r²SCAN gives La₁₄MgSc (space group P4/mmm, No. 123) a shear modulus G of 15.0 GPa, a Young modulus of 37.6 GPa, a Poisson's ratio ν of 0.25, a calculated density of 5.92 g/cm^3, a bulk modulus of 25.2 GPa and a universal anisotropy factor AU of 0.95. r2SCAN + spin-orbit coupling gives Ta6NbFe5 (space group Immm) a magnetic hardness parameter √(K/(μ₀M_s²)) of 2.56, an upper limit of the energy product of 17 kJ/m³ and a spin-only saturation magnetization μ₀M_s of 0.29 T. r2SCAN+rVV10 gives C₁₂H₁₂Br₂CuN₂ (space group C2/c, No. 15) a N magnetic moment of 0.05 μ_B, a Cu magnetic moment of 0.58 μ_B and a Br magnetic moment of 0.09 μ_B. r2SCAN+rVV10 gives amorphous Ti57Si29Ta14 oxide (remark: a learned potential made the glass; this method failed its lab check; its conductivities tend to be low) a κAF(300 K) of 0.895 W m-1 K-1 and a thermal diffusivity D at T = 300 K of 0.407 mm²/s. HSE predicts that Au₈CaPd₂Sr (space group Imm2, No. 44) has a heat of formation of -0.5 eV/atom. r2SCAN+U gives FeNaNdO₆W (space group P2₁, No. 4) a ratio of bulk modulus to shear modulus of 2.48, a vl of 5.45 km/s, a transverse sound velocity of 2.79 km/s, an average acoustic velocity of 3.13 km/s, a Debye temp. of 405 K and a minimum lattice thermal conductivity κ_min of 1.2 W m-1 K-1. HSE predicts that marcasite FeTe2 (space group Pnnm) has a magnetic moment per atom of 0.0 μB/atom. HSE predicts that K₇Li₅O₁₆Sb₄ (space group P2, No. 3) has a calculated minimum direct band gap of 4.149 eV. DD-RSH-CAM predicts that an O self-interstitial (Oᵢ) in Ba₅O₁₅Ta₄ (space group P3̄m1, No. 164) (remark: further charges may be stable) has a trap level Et − Ev (4+/3+) of 0.45 eV, a trap depth Ec − Et (4+/3+) of 5.19 eV, a trap level Et − Ev (3+/2+) of 1.13 eV, a trap depth Ec − Et (3+/2+) of 4.50 eV, a trap level Et − Ev (2+/0) of 1.87 eV and a trap depth Ec − Et (2+/0) of 3.76 eV. r²SCAN gives Au₃PdZn₆ (space group P2₁/m, No. 11) a mean Bader effective charge QB of Pd of -0.49 e, a mean Bader effective charge QB of Au of -0.71 e and a mean Bader effective charge QB of Zn of 0.44 e. HSE gives a F–B defect pair (Fᵢ–B_Ga) in hexagonal gallium nitride (remark: B_Ga–F_i can rearrange into a lower defect) a trap level Et − Ev (0/−) of 1.83 eV and a trap depth Ec − Et (0/−) of 1.37 eV. TPSSh predicts that AsLi₂O₄Tl (space group I4̄2m, No. 121) has a calculated band gap of 3.6 eV. r²SCAN gives Ge₁₃Nd₃Os₄ (space group Pm3̄n, No. 223) a heat of formation of -0.3 eV/atom. r2SCAN + spin-orbit coupling gives AuCuI₂ (space group Pm, No. 6) an energy separation of the spin-split valence bands of 11 meV, an α (VB spin splitting) of 0.24 eV Å, a spin splitting of the conduction band of 16 meV and a CB spin-splitting coefficient α of 0.53 eV Å. HSE gives monoclinic praseodymium scandium borate (remark: 4f levels left out) a calculated smallest direct gap of 6.55 eV. PBEsol+U predicts that As₂GeO₈Sr (space group C2/m, No. 12) has a calculated band gap of 2.9 eV. r2SCAN+rVV10 gives In2Se3-oct on ZrSe3 (remark: unreliable, as it has next to no gap) an adhesion energy of 14.56 meV Å⁻², an interlayer distance of 3.503 Å and an interface dipole barrier of 0.313 eV. r2SCAN+rVV10 predicts that a Na(110) (Im3̄m)/TiO₂(101) (I4₁/amd) junction (remark: this method failed a lab check: work of separation) has a work of separation W_sep of 1.28 J m-2. r2SCAN+rVV10 gives Cl₆GaInTl₂ (space group R3̄, No. 148) a heat of formation of -1.2 eV/atom. r²SCAN predicts that AuCa₂Ga₄Ir₃ (space group P4̄m2, No. 115) has a plasma frequency of 4.02 eV, a root mean square (RMS) electron velocity on the Fermi surface of 5.58 ×10⁵ m/s, a ρ0 × λ of 17.5 ×10⁻¹⁶ Ω m², a plasma frequency along the direction where it is lowest of 3.51 eV, a ħω_p (max) of 4.25 eV and a product of resistivity and electron mean free path along the most favourable axis of 15.5 ×10⁻¹⁶ Ω m². GGA-PBEsol gives HfN₃TiV (space group P3m1, No. 156) (-1.6% (0001) biaxial strain) a lowest zone-center optical phonon frequency (negative if imaginary) of 144.2 cm^-1. HSE gives a Li–Ge defect pair (LiAl–GeAl) in wurtzite aluminum nitride (remark: another spin is within 0.1 eV) a spin magnetic moment in the +1 charge state of 2 μ_B. GGA-PBEsol predicts that InPdPtSc (space group F4̄3m, No. 216) (-3.6% (111) biaxial strain) has a DOS within ~0.2 eV of EF of 0.458 states/eV per atom, a ⟨vF⟩ of 6.696 10⁵ m/s, a strain energy of 39.67 meV/atom and an average of the two in-plane principal stresses (tension taken as positive) of -10.48 GPa. r²SCAN gives Ca₂Ir₂Sn₃Zn (space group Cm, No. 8) a bulk modulus B0 of 76 GPa. r2SCAN+rVV10 predicts that C19H15O2P (space group P-1) has a heat of formation of -0.1 eV/atom. r²SCAN gives RbVO₂(SO₄)·3H₂O (space group P2₁, No. 4) a heat of formation of -1.6 eV/atom. HSE gives a C atom occupying an O site (CO) in a-ZrSiO₄ (average over sites) (remark: this method failed its lab check; a learned potential made the glass) a trap level Et − Ev (0/2−) of 3.83 eV, a trap depth Ec − Et (0/2−) of 1.74 eV, a trap level Et − Ev (+/2−) of 3.66 eV and a trap depth Ec − Et (+/2−) of 1.91 eV. r2SCAN + spin-orbit coupling predicts that electron carriers in Be(H₂PO₂)₂ (beryllium hypophosphite) (space group P4₁2₁2, No. 92) has a S (300 K, doping 1e+18 cm⁻³) of -684 μV K⁻¹, a S (300 K, doping 1e+19 cm⁻³) of -486 μV K⁻¹, a S (300 K, doping 1e+20 cm⁻³) of -295 μV K⁻¹ and a S (300 K, doping 1e+21 cm⁻³) of -122 μV K⁻¹. r2SCAN+rVV10 predicts that Im-3m Cs(100) on Pm-3m RbCaF3(100) (remark: this method failed a lab check: work of separation) has a work of separation W_sep of 0.270 J m-2. r²SCAN gives BiFeLi₄O₁₂Te₂ (space group P1, No. 1) a magnetic moment per atom of 0.0 μB/atom. HSE gives C₆H₉Cl₃O₃ (space group P2₁, No. 4) a calculated band gap of 6.2 eV. r²SCAN gives IrNi₂Rh₃ (space group P4/mmm, No. 123) a density of states at the Fermi energy including spin-orbit interaction of 1.04 per eV per atom and a SOC-corrected cohesive energy of 5.19 eV/atom.